Computed values

Q: What does r2SCAN give for ScRhCuAu in Pmmm?
A: The unit cell volume (4 atoms) is 60.88 Å³.

Q: What does r2SCAN+U+rVV10 give for CsZn2CrI8 in R-3, rhombohedral?
A: The unit cell volume (hexagonal axes, Z = 3) is 1328 Å³.